Compound  Symmetry  Functional  Ratio of the lowest phonon gap's upper edge to its lower (1 if there is no gap) by r2SCAN  Zero-point energy by r2SCAN [meV per atom]  Vibrational entropy at 298 K by r2SCAN [J/(mol K)]  Harmonic heat capacity at 298 K by r2SCAN [J/(mol K)]
cubic CaScTcH6  F-43m  r2SCAN, harmonic  1.27  137.2  117.0  117.0